DFT results

CHGNet 0.3.0 (machine-learned potential) gives orthorhombic Tl$_{3}$H$_{2}$Br (Immm, No. 71) (at 1.5 GPa) an atomic volume of 22.7 Å^3/atom.
HSE06+D3 predicts that orthorhombic AgC$_{4}$N$_{3}$ (Ima2, No. 46) has an atomic volume of 16.1 Å^3/atom.